Computed values

r2SCAN+rVV10 gives ZnSbN [Cm, No. 8] (remark: metallic, and in good metals electrons carry most of the heat) a bulk-to-shear modulus ratio of 2.66, a longitudinal wave velocity of 2.35 km s⁻¹, a shear sound velocity of 1.17 km s⁻¹, a Debye velocity of 1.32 km s⁻¹, a characteristic Debye temperature Θ of 137 K and a κL,min of 0.32 W/m·K.

r2SCAN+U gives α-iron(III) fluoride (remark: without LO-TO splitting) an ω_max(Γ) of 633 cm-1.

HSE predicts that the v_O-Sr_Hf associate in polar orthorhombic hafnium oxide [Pca2_1, No. 29] (remark: the host may rearrange around Sr_Hf–v_O(+2)) has a metastable (+2/+1) level relative to the valence band maximum of 0.68 eV and a metastable (+2/+1) level's depth below the conduction band minimum of 5.40 eV.

GGA-PBEsol predicts that Fr2MoAuI6 [Fm-3m] has a ΔHf of -0.77 eV atom⁻¹.

r²SCAN gives Li substituting for Au in TiAu2 [I4/mmm] (1 in 18) a unit-cell edge length a of 3.423 Å, a unit-cell edge length c of 8.588 Å, an average of the 10 shortest interatomic distances from the doping site of 2.799 Å and a relative change in mean atomic volume of -0.607 %.

HSE gives GeTe [Pnma] a calculated energy band gap of an isolated layer of 1.18 eV.

r²SCAN predicts that SrLaPt6P2 [P-4m2] has a shear elastic modulus of 57 GPa and a Young's modulus of 152 GPa.

r²SCAN gives the (001) surface of Ba2Pd4AgSb3 [P-4m2] (ending in Pd over AgSb) an electron work function of 4.55 eV.

HSE06+BSE predicts that silica [P2_12_12_1, No. 19] has a binding energy of the lowest zero-momentum exciton of 1.320 eV and a refractive index at 589 nm including excitonic effects of 1.535. Measurements on SiO2 (amorphous, fused silica) find a refractive index of 1.55 (at 200 nm). Measurements on SiO2 (α-quartz, P3121) find an exciton binding energy of 0.6 eV (single crystal, approximate, absorption edge minus first exciton peak).

HSE gives a v_Er center in neodymium erbium sulfide (NdEr3S6) [P2_1/m, No. 11] (Wyck. 2e, frac. coords [0.44, 0.25, 0.33]) (remark: 4f levels left out) a (-1/-3) level relative to the valence band maximum of 1.11 eV and a (-1/-3) level's depth below the conduction band minimum of 0.69 eV.

r²SCAN gives intermetallic CaMg3Cu2 [P6/mmm, No. 191] a ratio of absorption cross-section to particle volume for a small sphere suspended in water at wavelengths of 400 to 700 nm of 28 μm²/μm³ and a ratio of absorption cross-section to particle volume for a small sphere suspended in water at wavelengths of 700 to 1350 nm of 2.1 μm²/μm³.

r2SCAN+U gives nickel tungstate [P2_1/c, No. 14] an E(VB) − E(VB−1) in the spin channel of the valence-band maximum of 0.29 eV.

r2SCAN+rVV10 predicts that ZnSnP2(110) covered by Co2MnSi(110) (remark: this method failed a lab check: work of separation) has an interface separation energy of 2.63 J m⁻².

r2SCAN with HSE06 band edges predicts that Ag vacancy in delafossite AgAlO2 [R-3m] has a (0/-1) level relative to the valence band maximum of 0.15 eV and a (0/-1) level's depth below the conduction band minimum of 2.65 eV.

HSE06 + spin-orbit coupling predicts that a Si0.0625Ge0.84375Sn0.09375/In0.0625Al0.625Ga0.3125As heterostructure, (110) orientation, at the in-plane lattice constant of Ge has a valence band step from In0.0625Al0.625Ga0.3125As to Si0.0625Ge0.84375Sn0.09375 of 1.118 eV, a calculated energy gap of Si0.0625Ge0.84375Sn0.09375 of 0.433 eV and a calculated energy gap of In0.0625Al0.625Ga0.3125As of 1.867 eV.

r²SCAN predicts that strontium calcium tungsten oxide (SrCa2WO6) [R3, No. 146] (absolute temperature 300 K) has a 3rd-order/2nd-order force ratio in percent for thermal displacements with classical statistics of 16, a percent 4-phonon contribution to τ⁻¹ of heat-carrying phonons of 5 and a 100 × κC/(κP + κC) of 8.

r2SCAN+U predicts that rutile-type vanadium(II) fluoride has a ΔHf of -3.00 eV atom⁻¹.

PBEsol+SOC predicts that intermetallic Pt3Ni [P4/mmm, No. 123] (uniaxial strain ε = +1.6% along [001]) has a density of states within about 0.2 eV of the Fermi energy of 1.534 states/eV per atom, a max. atomic spin moment ms of 0.639 μB and a maximum absolute site-resolved orbital moment m_orb of 0.047 μB.

PBEsol+SOC predicts that europium gold zinc germanide (EuAuZn2Ge) [I4mm, No. 107] has a max. atomic spin moment ms of 6.443 μB and a maximum absolute site-resolved orbital moment m_orb of 0.479 μB.

r2SCAN+rVV10 predicts that yttrium(III) telluride [Fddd, No. 70] has an electron effective mass for density of states calculations of 0.94 m_e, an effective density of states at the conduction band edge at 300 K of 2.3e+19 cm^-3, an energy separation between the two lowest conduction bands of 0.00 eV, a mh of 0.50 m_e, a hole DOS mass mdh of 0.84 m_e and a NV (300 K) of 1.9e+19 cm^-3.

r²SCAN predicts that ordered Mg0.8Zn0.2 [I4/m, No. 87] has an incompressibility of 43 GPa.

r²SCAN gives Sc3Ru3SiP2 [P-62m, No. 189] a density of states at the Fermi level of 0.27 per eV per atom.

Boltzmann equation in r2SCAN gives Al2Si2O7 [Fdd2, No. 43] a fractional contribution of intermode tunnelling to κph at T = 300 K from the phonon Boltzmann equation in r2SCAN of 3.24 %, a lattice thermal conductivity anisotropy ratio κ_max/κ_min at 300 K (BTE, r2SCAN) of 1.43, a lowest directional κL at 300 K (r2SCAN) of 18.3 W/m·K, an average phonon broadening relative to mode frequency at 300 K from the BTE with the r2SCAN functional of 0.82 % and an average κL at 300 K (BTE, r2SCAN) of 21.74 W/m·K.

r2SCAN with HSE06 band edges predicts that Zn vacancy in Mg3ZnO4 [Pmmm] (remark: further charges may be stable) has a spectral width of the emission at T = 300 K (e⁻ capture, initial q = -1) of 0.62 eV.